orthorhombic Ag3AuCu2Ga4 in No. 38
functional: DFT (LDA)
calculated band gap: 0.00 eV

CoIr4Ga5 in P4/mmm
functional: DFT-r2SCAN
calculated band gap: 0.00 eV